DFT (r2SCAN) run on Sr2SiN2F2 (space group P-3m1) finished: lowest zone-center optical phonon frequency (negative if imaginary) = 70.49 cm^-1, average electronic part of the relative permittivity = 3.095, n_∞ (orientational average) = 1.759